DFT-HSE06 run on Pd(001)/GaAs(001) interface with O on the As site, 1.56×10¹⁴ per cm² (remark: an idealized interface; the same calculation in r2SCAN failed its lab check on Si and Ge) finished: substitutional impurity energy on the arsenic site in the bulk region of GaAs, referenced to the principal interface site = 1.59 eV, energy difference ΔE when replacing As in the fourth GaAs atomic layer, measured from the main interface site = 0.86 eV, site energy when replacing arsenic in the second atomic layer of GaAs, with the main interface site taken as zero = 0.00 eV